Simulation summary

crystal; symmetry; functional; theoretical bandgap energy [eV]
Ba3HfZr2P6; C2/m, #12; HISS; 0.00